Computed values

crystal; symmetry; case; method; remark; result; expt.
Hf₂TiS₆; C2/m, No. 12; Al-on-Hf substitution; r²SCAN+rVV10 with HSE06 band edges; -; "transition level above valence band (+1/-1) 0.11 eV; transition level below conduction band (+1/-1) 1.20 eV"; -
SrHfSi3O9; P-6c2; Al on Si's site; HSE; further charges may be stable; "transition level above valence band (0/-1) 0.98 eV; transition level below conduction band (0/-1) 5.56 eV"; -
T-YTaO4; I41/a; interstitial O; r²SCAN with HSE06 band edges; -; "transition level above valence band (+2/+1) 0.80 eV; transition level below conduction band (+2/+1) 5.26 eV; transition level above valence band (+1/0) 0.94 eV; transition level below conduction band (+1/0) 5.11 eV; transition level above valence band (0/-2) 2.42 eV; transition level below conduction band (0/-2) 3.63 eV"; -
La₃AgO₆; P2/m, No. 10; Eu-on-La substitution, Wyckoff 2n, x = 0.39, y = 0.5, z = 0.23; DD-RSH-CAM; -; "transition level above valence band (+1/0) 0.65 eV; transition level below conduction band (+1/0) 2.78 eV; transition level above valence band (0/-4) 2.57 eV; transition level below conduction band (0/-4) 0.86 eV"; -
SrP₃; C2/m, No. 12; missing P atom, Wyckoff position 4i (0.33, 0, 0.34); r²SCAN with HSE06 band edges; further charges may be stable; "transition level above valence band (+1/0) 0.94 eV; transition level below conduction band (+1/0) 0.03 eV"; -
CuAu-ordered In₀.₅Ga₀.₅P; -; P-on-Ga antisite defect; HSE; -; "transition level above valence band (+2/+1) 0.97 eV; transition level below conduction band (+2/+1) 0.79 eV; transition level above valence band (+1/0) 1.11 eV; transition level below conduction band (+1/0) 0.65 eV"; -
Cu₂SiS₃; Cmc2₁, No. 36; P-on-Si substitution; DD-RSH-CAM; further charges may be stable; "transition level above valence band (+1/-1) 1.15 eV; transition level below conduction band (+1/-1) 1.86 eV"; -
argutite (GeO₂); -; H at an interstitial site; HSE; -; "transition level above valence band (+1/0) 3.74 eV; transition level below conduction band (+1/0) 0.02 eV"; -
Bi₂Se₃; C2/m, No. 12; F-on-Se substitution, Wyckoff position 4i (0.43, 0, 0.14); r²SCAN+rVV10 with HSE06 band edges; -; "transition level above valence band (+1/0) 0.84 eV; transition level below conduction band (+1/0) 0.00 eV"; -
2H-WSe₂; -; Ni at an interstitial site; r²SCAN+rVV10 with HSE06 band edges; further charges may be stable; "transition level above valence band (+1/0) 0.16 eV; transition level below conduction band (+1/0) 1.34 eV"; -
Tb₂S₃; Pnma, No. 62; missing S atom, Wyck. 4c, x/a = 0.27, y/b = 0.25, z/c = 0.2; r²SCAN with HSE06 band edges; "further charges may be stable; Its formation energy is below zero at every Fermi level, so either the crystal takes up this defect in bulk, or a competing phase that would limit it isn't listed; 4f levels left out"; "transition level above valence band (+2/+1) 1.24 eV; transition level below conduction band (+2/+1) 0.08 eV; transition level above valence band (+1/0) 1.30 eV; transition level below conduction band (+1/0) 0.02 eV"; -
Cd4TeSe3; R3m; Te vacancy; DD-RSH-CAM; further charges may be stable; "transition level above valence band (+2/0) 0.58 eV; transition level below conduction band (+2/0) 0.73 eV"; -
Ba₂GeO₄; P2₁/c, No. 14; Sb-on-Ge substitution; r²SCAN with HSE06 band edges; -; "transition level above valence band (+1/-1) 3.39 eV; transition level below conduction band (+1/-1) 2.44 eV; transition level above valence band (-1/-2) 5.20 eV; transition level below conduction band (-1/-2) 0.63 eV; transition level above valence band (-2/-3) 5.59 eV"; -
α-Al₂O₃; -; Ca-Ga pair (Ca_{Al}–Ga_{Al}); r²SCAN; -; "transition level above valence band (+2/+1) -0.27 eV; transition level above valence band (+1/0) 0.08 eV; transition level above valence band (0/-1) 0.46 eV"; -
K₂HfH₆; P6̄2m, No. 189; missing Hf atom; r²SCAN with HSE06 band edges; -; "transition level above valence band (+4/+2) 0.05 eV; transition level below conduction band (+4/+2) 4.84 eV; transition level above valence band (+2/0) 2.22 eV; transition level below conduction band (+2/0) 2.67 eV; transition level above valence band (0/-2) 3.84 eV; transition level below conduction band (0/-2) 1.05 eV"; -
ZnTe; -; Cr-on-Zn substitution; r²SCAN+rVV10 with HSE06 band edges; further charges may be stable; "transition level above valence band (+1/0) 0.39 eV; transition level below conduction band (+1/0) 1.93 eV; transition level above valence band (0/-1) 1.24 eV; transition level below conduction band (0/-1) 1.08 eV"; ZnTe (F-43m): defect level above the valence band 1.4 eV (for Cr, acceptor (-/0), substitutional on cation site)